Simulation summary

r2SCAN run on YCrO4 (space group I41/amd) finished: volume of the unit cell (24 atoms) = 316.1 Å³
PBE+SOC run on tetragonal LiAgTe (space group No. 129) finished: volume of the unit cell (Z = 2) = 128.0 Å³
PET-OMat-S (machine-learned potential) run on Cd5SSeTe3 (space group Cm) finished: volume of the unit cell (20 atoms) = 654.8 Å³
r2SCAN run on TlCu7O4 (space group C2/m) finished: volume of the unit cell (Z = 2) = 346.1 Å³, volume per atom = 14.42 Å³
HSE06 run on CuAl2Se3I (space group P1) finished: volume of the unit cell (Z = 1) = 182.6 Å³
r2SCAN+rVV10 run on Hg3Cd4Te6I2 (space group Cm) finished: volume of the unit cell = 1068 Å³, number of formula units Z = 2
rVV10 run on monoclinic HfPt2S3Se3 (space group No. 8) finished: volume of the unit cell (18 atoms) = 398.4 Å³
PET-MAD-S 1.6 (machine-learned potential) run on rhombohedral CdHgZr2S6 (space group No. 155) finished: volume of the unit cell (hexagonal axes, 30 atoms) = 676.7 Å³